{"formula": "CaCu3Mn2Ru2O12", "sg": "C2/m, monoclinic", "xc": "PBEsol+DMFT at 600 K, paramagnetic, with an assumed rate for phonons", "resistivity at 600 K by DMFT [μΩ cm]": 372, "Seebeck coefficient at 600 K by DMFT [μV/K]": -9.2}